Calculations on the Y-Co-Sn compound YCoSn$_{3}$ in I4mm with r²SCAN yield a g(E$_{F}$) of 0.33 per eV per atom.